Simulation summary

* ordered In0.2Ga0.4Al0.4As (space group Cm): PET-MAD-S 1.6+D3(BJ) (machine-learned potential) unit cell volume (20 atoms) 470.4 Å³, volume per atom 23.52 Å³
* NbOCl2 (niobium(IV) oxychloride) (space group C2): r2SCAN+rVV10 unit cell volume (Z = 4) 322.1 Å³
* intermetallic Ta2Re3W2 (space group Cm): PET-OMAD-S (machine-learned potential) unit cell volume 219.6 Å³, number of atoms in the cell 14
* NaCl (common salt) (space group P-1): r²SCAN unit cell volume (Z = 10) 699.8 Å³